Calculated properties

At the r2SCAN+rVV10 level, triclinic TeSO$_5$ in P$\bar{1}$ shows a ΔE$_f$ of -1.26 eV/atom. According to r2SCAN+D3(BJ), Ta2MoS4Te2 in P3m1 has a ΔE$_f$ of -0.91 eV/atom. According to optB88-vdW, tetragonal Ti$_2$TaLi in P4/mmm (remark: doubtful: it includes the strain energy of another functional's geometry) has a ΔE$_f$ of 0.22 eV/atom. At the DFT-HSE06 level, LiMg2Si4N7 in P21 shows a ΔE$_f$ of -1.24 eV/atom. At the DFT-HSE06 level, tetragonal Na$_2$H$_4$InO$_4$Br in P4/nmm shows a ΔE$_f$ of -1.38 eV/atom. At the r2SCAN+rVV10 level, triclinic C$_{16}$H$_{14}$Cl$_2$N$_2$ in P$\bar{1}$ shows a ΔE$_f$ of -0.02 eV/atom. At the DFT-r2SCAN level, tetragonal Ba$_5$Ge$_3$ in P4/ncc shows a ΔE$_f$ of -0.65 eV/atom. According to BLYP, TiFeGa in I4mm has a ΔE$_f$ of -0.24 eV/atom. According to HSE06+D3(BJ), SrRuAs in P4/nmm has a ΔE$_f$ of -0.77 eV/atom. At the SCAN+rVV10 level, orthorhombic MgCdZnHgTe$_4$ in Pmm2 shows a ΔE$_f$ of -0.48 eV/atom. According to DFT-r2SCAN, trigonal CaAg$_2$Se$_2$ in P$\bar{3}$m1 has a ΔE$_f$ of -0.99 eV/atom. At the r2SCAN+rVV10 level, monoclinic Sc$_5$HfSb$_6$ in C2/m shows a ΔE$_f$ of -1.04 eV/atom. According to r2SCAN+rVV10, orthorhombic NaCdSb in Pnma has a ΔE$_f$ of -0.42 eV/atom. According to DFT-r2SCAN, rhombohedral Sr$_2$Ni$_{17}$ in R$\bar{3}$m has a ΔE$_f$ of 0.03 eV/atom. According to DFT-HSE06, trigonal LiZnBiF$_6$ in P3 (remark: doubtful: it includes the strain energy of another functional's geometry) has a ΔE$_f$ of -2.54 eV/atom. At the r2SCAN+D3(BJ)-ATM level, ZrNb2Cd in P42/mmc shows a ΔE$_f$ of 0.11 eV/atom. According to DFT-HSE06, tetragonal AuCd$_2$InS$_4$ in I$\bar{4}$2m has a ΔE$_f$ of -0.58 eV/atom. At the r2SCAN+rVV10 level, rhombohedral Tl$_4$Pu$_3$ZrS$_8$ in R$\bar{3}$m shows a ΔE$_f$ of -1.46 eV/atom. At the DFT-r2SCAN level, orthorhombic La$_2$SeS$_3$ in Imm2 shows a ΔE$_f$ of -2.11 eV/atom. At the DFT-PBEsol level, monoclinic Sn$_2$GeC in C2/m shows a ΔE$_f$ of 0.53 eV/atom. At the r2SCAN+rVV10 level, tetragonal RbNa$_2$VS$_4$ in I$\bar{4}$2m shows a ΔE$_f$ of -1.26 eV/atom. At the DFT-HSE06 level, orthorhombic Cd$_3$Y$_6$Al$_2$In in Immm shows a ΔE$_f$ of -0.48 eV/atom. According to HSE06+D3, rhombohedral CdGe$_2$O$_2$N$_2$ in R$\bar{3}$m has a ΔE$_f$ of -0.74 eV/atom. According to DFT-r2SCAN, Y2Pd2Bi in P4/mbm has a ΔE$_f$ of -0.93 eV/atom. According to r2SCAN+U+rVV10, CsTlNiBr6 in P312 has a ΔE$_f$ of -0.92 eV/atom. According to DFT-r2SCAN, rhombohedral Pd$_{12}$Cu$_6$Au in R$\bar{3}$ has a ΔE$_f$ of -0.07 eV/atom. According to AM05, hexagonal InGaYP$_3$ in P6$_3$mc (remark: doubtful: it includes the strain energy of another functional's geometry) has a ΔE$_f$ of -0.44 eV/atom. According to DFT-r2SCAN, tetragonal RuNiAl$_2$ in P4/mmm has a ΔE$_f$ of -0.74 eV/atom. At the DFT-r2SCAN level, triclinic La$_3$ZnGe in P$\bar{1}$ shows a ΔE$_f$ of -0.51 eV/atom. According to r2SCAN+rVV10, TlBaF5 in Pmn21 has a ΔE$_f$ of -3.02 eV/atom. At the B3LYP level, monoclinic Cu$_8$MnAl$_7$O$_{16}$ in C2/m shows a ΔE$_f$ of -2.27 eV/atom. According to DFT-r2SCAN, hexagonal Ni$_3$Pd$_3$Ge$_2$Si in P$\bar{6}$2m has a ΔE$_f$ of -0.48 eV/atom.